First-principles data

PET-OMAD-S (machine-learned potential) gives rhombohedral Mg5ZnSSe5 (R3, no. 146) a formation enthalpy of -1.16 eV per atom.